AlBNP (P3m1) / MACE-MPA-0 (machine-learned potential) / unit cell volume: 46.95 Å³ / number of formula units Z: 1
K₃In₂Br₅ (I4/mmm) / PET-OMat-S (machine-learned potential) / conventional cell volume: 752.0 Å³ / number of atoms in the cell: 20
BaAgPO₄ (P2₁/c) / r2SCAN / unit-cell volume: 421.1 Å³ / number of formula units Z: 4
Si₅CGe₄ (Imm2) / GFN1-xTB (tight binding) / cell volume (20 atoms): 401.5 Å³
ZnNiO2 (Pmmm) / N12 / cell volume (4 atoms): 36.59 Å³
Ag3Cd2AsO6 (C2/m) / HSE06 / cell volume V (24 atoms): 339.3 Å³ / volume per atom: 14.14 Å³
Na2SiMoO6 (R-3) / PBE / cell volume (hexagonal axes, 30 atoms): 307.4 Å³
Mn₃Se₄ (P6₃/m) / PET-OMat-S (machine-learned potential) / unit cell volume (14 atoms): 313.5 Å³
Zn₂SSe (P4̄m2) / LAK / cell volume: 88.00 Å³ / number of formula units Z: 1
RuNb₃O₈ (R3̄) / r2SCAN / cell volume (hexagonal axes): 385.3 Å³ / number of atoms in the cell: 36 / volume per atom: 10.70 Å³
AlMn (P4/mmm) / PBEsol (remark: not the ground state) / unit-cell volume: 24.86 Å³ / number of formula units Z: 1
Pb3GeO (Pm-3m) / PBEsol / volume of the unit cell: 120.0 Å³ / number of atoms in the cell: 5
Rb₂WClI₅ (I4mm) / PBEsol / volume of the conventional unit cell (Z = 2): 666.4 Å³
Hg(NH2)Br (Pmma) / r2SCAN+D4 / unit cell volume: 165.5 Å³ / number of formula units Z: 2 / volume per atom: 16.55 Å³
BiP₃Se₂Te₄ (Imm2) / PBEsol / unit cell volume (20 atoms): 487.5 Å³
RbKCaO2 (I4mm) / LDA / volume of the unit cell (Z = 2): 225.9 Å³ / volume per atom: 22.59 Å³
V₂SnGeH₂ (Pmm2) / PBE / cell volume: 71.73 Å³ / number of formula units Z: 1 / volume per atom: 11.95 Å³
Mg₃Rh₂Au (P4/mmm) / r2SCAN / cell volume: 93.18 Å³ / number of atoms in the cell: 6
LaSi₂NbO₈ (I4̄m2) / PET-OMat-S (machine-learned potential) / conventional cell volume (Z = 2): 292.7 Å³ / volume per atom: 12.20 Å³
Zr3Pd4As4 (P-43m) / r2SCAN+rVV10 / conventional cell volume: 220.8 Å³ / number of formula units Z: 1 / volume per atom: 20.07 Å³
FeRhSb₄ (P1̄) / r2SCAN / unit cell volume (12 atoms): 260.3 Å³
K₂Al₃ (I4/mmm) / r2SCAN / cell volume V: 602.7 Å³ / number of formula units Z: 4 / volume per atom: 30.13 Å³
FeNi (R3̄m) / rMS-RPBEl / volume of the unit cell (hexagonal axes): 66.80 Å³ / number of formula units Z: 3
GeBiInSe4 (I-4m2) / PBE / cell volume (14 atoms): 375.3 Å³
MgHg₃Te₄ (R3m) / PET-OMAD-S (machine-learned potential) / cell volume (hexagonal axes): 823.1 Å³ / number of formula units Z: 3
Ta4WN5 (P-6m2) / HISS / unit cell volume: 104.5 Å³ / number of atoms in the cell: 10
Hg₄Se₃S (P4̄3m) / r2SCAN (remark: doubtful) / volume of the unit cell: 230.2 Å³ / number of formula units Z: 1
Sn3ZrSe6Te2 (Pm) / r2SCAN+rVV10 / volume of the conventional unit cell (Z = 1): 337.0 Å³
MgHgTe₂ (P4̄m2) / SOGGA / cell volume: 134.4 Å³ / number of formula units Z: 1 / volume per atom: 33.61 Å³
fcc W / r2SCAN / unit cell volume: 65.03 Å³ / number of atoms in the cell: 4
Sc₄RuAg₃ (P4/mmm) / r2SCAN-L / cell volume (8 atoms): 153.2 Å³ / volume per atom: 19.15 Å³
Nd₂MgCu₂ (P4/mbm) / r2SCAN / unit cell volume: 232.7 Å³ / number of formula units Z: 2